compound & symmetry & case & method & remark & result \\
\hline
RbNdO2 & No. 166 & - & r²SCAN & - & Pugh's ratio B/G 1.78; longitudinal acoustic velocity 4.85 km s⁻¹; v_t 2.75 km s⁻¹; average elastic wave velocity v_m 3.06 km s⁻¹; Θ_D 342 K; amorphous limit of the lattice thermal conductivity 0.81 W/m-K \\
RbTiNbO5 & No. 62 & - & r²SCAN with spin–orbit coupling & - & spin-splitting energy ΔE (VB) 0.00 meV; valence-band spin-splitting constant 0.00 eV Å; conduction-band spin splitting 0.00 meV; spin-splitting coefficient α_CB 0.00 eV Å \\
Sr4Ta2O9 & P63/m & Li on Sr's site, site 4f at 1/3 2/3 0.14 & r²SCAN with HSE06 band edges & further charges may be stable & ZPL position for electron capture by a center of charge 0 4.80 eV; d_FC (electron capture, initial charge state 0) 1.56 eV; average vibrational quantum for electron capture by a centre of charge 0 51 meV; classical barrier for electron capture by multiphonon emission at a center of charge 0 1.68 eV; E_em (radiative e⁻ capture, initial charge 0) 3.24 eV; full width at half maximum of the emission band at 300 K for electron capture at charge 0 0.76 eV \\
Th5GeSe4 & No. 71 & - & r²SCAN+rVV10 & - & colour parameter L* 69; a* (CIELAB colour) 13; b* (CIELAB color) 15; CIELAB chroma C* 19 \\
orthorhombic potassium calcium trifluoride & No. 62 & antisite Ca on the K sublattice (CaK), in the growth that favours it most & r²SCAN with HSE06 band edges & further charges may be stable & formation energy at the VBM for charge state +1 -6.51 eV; formation energy at the VBM for charge state -1 10.57 eV \\
KCdFBrCl & No. 6 & Pm order with 43% unlike pairs & HSE & - & calculated band-gap energy 4.70 eV \\
C10H8ClNO & P-1 & - & r²SCAN+rVV10 shifted to the HSE06 gap & - & threshold energy for direct absorption of 1 per micrometer 3.94 eV; calculated absorption onset relative to the band gap 0.05 eV; threshold energy for direct absorption of 10 per micrometer 3.96 eV; direct optical absorption coefficient α at λ = 589 nm 0.00 per μm; maximum theoretical PV efficiency for a 0.5-micrometer-thick absorber (direct absorption only) 0.1 % \\
Cu16InAl15Se16S16 & C2 & (201) surface & r²SCAN & - & surface energy σ 0.53 J/m^2 \\
Sr2Pd3P3 & No. 71 & - & r²SCAN with spin–orbit coupling & The undoped crystal's own electrons and holes change the coefficient by 10 μV/K or more up to 10²¹ per cm³ at 300 K, up to 10²¹ at 600 K and up to 10²¹ at 900 K, and the second set's often at heavier doping and lower temperature too. Those values, of which some even have their sign reversed, hang on the overlap, and on giving electrons and holes the same relaxation time. r2SCAN can close a real gap & thermoelectric power of the undoped crystal at 300 K with density-of-states scattering -16 μV K⁻¹; thermoelectric power of the undoped crystal at 600 K with density-of-states scattering -30 μV K⁻¹; thermoelectric power of the undoped crystal at 900 K with density-of-states scattering -36 μV K⁻¹ \\
Mn2Co3IrGa2 & No. 115 & - & r²SCAN & - & Mn-projected spin moment magnitude from a calculation with spin-orbit coupling 3.12 μB; Co-projected spin moment magnitude from a calculation with spin-orbit coupling 1.10 μB; net spin magnetisation including spin-orbit coupling 8.97 μB per formula unit \\
C17H10FN3O2 & No. 2 & - & r²SCAN with spin–orbit coupling & - & spin-splitting energy ΔE (VB) 0.00 meV; valence-band spin-splitting constant 0.00 eV Å; conduction-band spin splitting 0.00 meV; spin-splitting coefficient α_CB 0.00 eV Å \\
SnSi7 & No. 121 & - & PET-OMat-S (machine-learned potential) & - & orientation-averaged phonon thermal conductivity at 300 K 36.76 W/m-K; lattice thermal conductivity perpendicular to the c axis at 300 K 39.06 W/m-K; κ_L along the c axis at 300 K 32.15 W/m-K; isotropic average of the lattice thermal conductivity tensor at 300 K in the absence of isotopic disorder 39.99 W/m-K \\
BaMg2Sb2 & P-3m1 & Sb vacancy & DD-RSH-CAM & further charges may be stable & trap level E_t − E_v (+/0) 1.44 eV; trap depth E_c − E_t (+/0) 0.02 eV \\
θ-aluminum(III) oxide & - & K diffusing interstitially, q=+1 & HSE & this method missed its lab check & activation energy for migration along [0 1 0] 0.77 eV \\
WMoO6 & No. 6 & - & HSE & - & calculated E_g^dir 3.82 eV; calculated energy gap including spin-orbit interaction 2.83 eV \\
Zn2Sn2PBi2Sb & P1 & - & SCAN+rVV10 & doubtful: it includes the strain energy of another functional's geometry & enthalpy of formation 0.00 eV atom⁻¹ \\
CuSnF6 & No. 2 & -1.5% uniaxial strain along [010] & GGA-PBEsol & - & net magnetic moment μ 0.12 μB/atom \\
CaAgInF6 & No. 102 & - & r²SCAN & - & ρ 4.39 g cm⁻³ \\
Cd4SSe2Te & No. 160 & - & r²SCAN & - & lowest ω_opt(Γ) (< 0 if imaginary) 24.36 cm⁻¹ \\
cubic caesium silver antimony bromide & - & - & HSE & - & calculated E_g^dir 2.66 eV \\
LaCuTeS & P21/c & N on S's site & DD-RSH-CAM & - & trap level E_t − E_v (0/−) 0.01 eV; trap depth E_c − E_t (0/−) 1.08 eV \\
melt-quenched amorphous O66.67Zr33.33 & - & Ca interstitial defect (Ca_i), mean over sites & HSE & this method missed its lab check; a learned potential made the glass; only 1 of 6 sites gave a value & vertical CTL (+1 → +2) vs. VBM 3.41 eV; vertical charge transition level below the CBM, charge +1 to +2 1.74 eV \\
Tl2YGaBr6 & No. 146 & - & HSE & - & calculated E_g^dir 3.63 eV; calculated energy gap including spin-orbit interaction 3.44 eV; calculated smallest same-k valence-to-conduction gap with SOC 3.48 eV \\
C10H7N3O & No. 2 & - & r²SCAN+rVV10 & - & hole mass 8° off [01−1] 3.5 m_0; hole mass 19° off [1−10] 4.3 m_0; hole mass 10° off [110] 20 m_0 \\
Sr2CoScPO3 & P4/nmm & - & r²SCAN & - & mean Sr on-site force constant 106 N/m; mean Co on-site force constant 149 N/m; mean Sc on-site force constant 344 N/m; mean P on-site force constant 162 N/m; mean O on-site force constant 162 N/m \\
KHgSb & No. 194 & - & r²SCAN with spin–orbit coupling & The undoped crystal's own electrons and holes change the coefficient by 10 μV/K or more up to 10¹⁸ per cm³ at 300 K, up to 10²⁰ at 600 K and up to 10²⁰ at 900 K, and the second set's often at heavier doping and lower temperature too. Those values, of which some even have their sign reversed, hang on the gap, and on giving electrons and holes the same relaxation time. r2SCAN usually makes a gap too narrow. HSE06 gives these bands a gap of 0.29 eV & σ_a/τ (undoped, 300 K) 0.21 ×10¹⁸ per Ω m s; σ_a/τ (undoped, 600 K) 2.4 ×10¹⁸ per Ω m s; σ_a/τ (undoped, 900 K) 6.8 ×10¹⁸ per Ω m s; ratio of c-axis electrical conductivity to relaxation time at 300 K without doping 0.0099 ×10¹⁸ per Ω m s; ratio of c-axis electrical conductivity to relaxation time at 600 K without doping 0.095 ×10¹⁸ per Ω m s; ratio of c-axis electrical conductivity to relaxation time at 900 K without doping 0.21 ×10¹⁸ per Ω m s \\
C7H4CoO2S & No. 15 & - & r²SCAN+rVV10 & - & enthalpy of formation -0.26 eV atom⁻¹ \\
C6H8N2O2 & P21/c & - & optB88-vdW & - & direction-averaged hole mass m_h (harmonic mean) 3.037 m_0 \\
Gd5Ge3C & No. 193 & - & r²SCAN & - & ρ 8.06 g cm⁻³; E_compound − E_competing phases 39 meV atom⁻¹; cohesive energy 5.14 eV atom⁻¹; total density of states (TDOS) at E_F 0.63 per eV per atom \\
Ni21Zn2B20 & No. 139 & - & r²SCAN & - & C11 415 GPa; C12 180 GPa; C13 174 GPa; C33 409 GPa; C44 87.5 GPa; C66 104 GPa \\
NiMn5(PO4)6 & No. 146 & - & r²SCAN+U & - & P–O nearest-neighbor distance 1.48 Å; Mn–O nearest-neighbor distance 1.82 Å; Ni–O nearest-neighbor distance 1.97 Å \\
ZnAl2Se4 (zinc aluminum selenide) & No. 63 & - & r²SCAN & - & r2SCAN electronic dielectric constant 10.00 \\